Computed values

PdPt2Te3Se3 in R3 was studied in PBEsol, where its ΔH_f equals -0.38 eV atom⁻¹.

Within r2SCAN, half-Heusler DyPtSb (T = 300 K) is found to have a wavenumber below which vibrational modes carry 50% of the heat current of 53 cm⁻¹ and a wavenumber below which vibrational modes carry 90% of the heat current of 132 cm⁻¹.

tetragonal TiV₂Mo₅ in I4/mmm, tetragonal was studied in r2SCAN, where its ħω_p equals 7.49 eV, its v_F,rms equals 6.93 ×10⁵ m/s, its λ × ρ_0 equals 6.49 ×10⁻¹⁶ Ω m², its lowest plasma frequency ω_p equals 7.47 eV, its highest plasma frequency ω_p in any direction equals 7.52 eV and its ρλ product along the best axis equals 6.42 ×10⁻¹⁶ Ω m².

Within r2SCAN, SnB4S7 in Pmn21 (at 600 K) is found to have a median velocity of phonons carrying heat along the worst-conducting direction of 2.2 km s⁻¹ and a median heat-carrier lifetime in the least thermally conductive direction of 4.1 ps.

Within revPBE, NH6AsO4 in I-42d (remark: of the electrons alone, at long wavelengths) is found to have a refractive index of 1.56 and a refractive index anisotropy (Δn) of 0.0833. Measurements on NH6AsO4 (I-42d) find a refractive index of 1.572 (at 656.3 nm, in the basal plane).

Within r2SCAN, Ca2LaNbO6 in R3 (at 16 GPa) (remark: without LO-TO splitting) is found to have an ω_max(Γ) of 781 cm⁻¹.

tetragonal RuIn₃ in P4₂/mnm, tetragonal (+2.4% [110] uniaxial strain) was studied in r2SCAN, where its frequency of the lowest Γ-point optical mode (negative values denote imaginary frequencies) equals 50.00 cm⁻¹.

Within r2SCAN+rVV10, CsKLiCl3 in Cmcm is found to have a ΔE_hull of 36 meV/atom, a cohesive energy of 3.43 eV atom⁻¹ and a calculated density of 2.57 g/cm3.

Within r2SCAN, Ca2SnGeN4 in I-42m is found to have a total magnetic moment per atom of 0.00 μB/atom.

tetragonal LaRhPdSb₂ in P4/nmm, tetragonal was studied in r2SCAN (remark: metallic, and in good metals electrons carry most of the heat), where its glass limit of κ_lat equals 0.57 W/m·K.

Pt7InGe2 in I4/mmm was studied in r2SCAN, where its number of 5d electrons per platinum atom in filled states equals 9.0, its barycentre of the filled part of the Pt 5d band referenced to the Fermi energy equals -3.42 eV, its number of 5s electrons per indium atom in filled states equals 1.1, its barycentre of the filled part of the In 5s band referenced to the Fermi energy equals -6.82 eV, its number of 5p electrons per indium atom in filled states equals 2.1 and its barycentre of the filled part of the In 5p band referenced to the Fermi energy equals -4.60 eV.

monoclinic Sr₂SmPaO₆ in P2₁/c, monoclinic was studied in r2SCAN (remark: 4f levels left out), where its ΔE_hull equals 0.0 meV/atom and its calculated density equals 6.77 g/cm3.

SeI2 in Fd-3m was studied in r2SCAN+rVV10, where its volume per atom equals 85.3 A^3/atom.

Hf2S3 in C2/m was studied in r2SCAN+D3(BJ), where its DOS near E_F (about ±0.2 eV) equals 0.391 states/eV per atom.

Within MACE-MPA-0 (machine-learned potential), hexagonal tricobalt nitride (Co₃N) in P6₃22, hexagonal (uniaxially strained by +1.5% along [0001], zero transverse strain) is found to have a frequency of the lowest Γ-point optical mode (negative values denote imaginary frequencies) of 106.6 cm⁻¹.

Within HSE06, the (001) surface of KCuAlF6 in Pnma (ending in K over 3 F, from the bulk band edges) is found to have a surface ionization energy of 7.95 eV.

Within r2SCAN, tetragonal Ti₂CrNi in P4/mmm, tetragonal is found to have an average interband ε₂ between 800 and 2500 nm of 34.

monoclinic Ti₃V₅O₁₆ in Cm, monoclinic was studied in r2SCAN+U and HSE06 (remark: has imaginary modes), where its ion-clamped dielectric constant equals 5.78, its refractive index equals 2.40, its refractive index anisotropy (Δn) equals 0.192, its normal-incidence reflectivity from ε_∞ equals 0.170, its clamped-ion polarisability equals 38.5 Å³ per formula unit and its highest longitudinal-optic (LO) polar mode frequency equals 787 cm⁻¹.

Within r2SCAN+U, tetragonal Fe₂HfF₈ in I4̄2m, tetragonal is found to have a total magnetic moment per atom of 0.00 μB/atom.

tetragonal Sc₂ZrZnN in P4/mmm, tetragonal was studied in r2SCAN, where its N(E_F) equals 0.38 per eV per atom.

Within r2SCAN, orthorhombic La₂RhB₁₀ in Pbam, orthorhombic is found to have an EFG tensor eigenvalue V_zz for La of 5.44 ×10²¹ V/m², an asymmetry parameter of the electric field gradient at La of 0.12, a magnitude of C_Q(La) of 27.1 MHz, a highest NQR transition frequency for La of 5.80 MHz, an EFG tensor eigenvalue V_zz for Rh of -1.61 ×10²¹ V/m² and an asymmetry parameter of the electric field gradient at Rh of 0.44.

Within optB86b-vdW, cubic Co₂FeGa in Fm3̄m, cubic is found to have a total magnetic moment per atom of 1.25 μB/atom. In experiments on Co2FeGa (Fm-3m), the saturation moment per atom is 1.29 μB (at 4.2 or 5 K).

Within r2SCAN, cubic Cu₄AgIn in F4̄3m, cubic (remark: metallic, and in good metals electrons carry most of the heat) is found to have a κ_e (Wiedemann–Franz, 300 K) of 92 W/m·K, a K/μ of 3.71, a longitudinal acoustic velocity of 4.24 km s⁻¹, a transverse acoustic velocity of 1.89 km s⁻¹, an average speed of sound of 2.13 km s⁻¹, a θ_Debye of 263 K and a glass limit of κ_lat of 0.77 W/m·K.

Within optB88-vdW, hexagonal zinc selenide (ZnSe) in P6₃/mmc, hexagonal is found to have a DOS near E_F (about ±0.2 eV) of 0.141 states/eV per atom and a ΔE relative to the WZ phase of 221.5 meV/atom.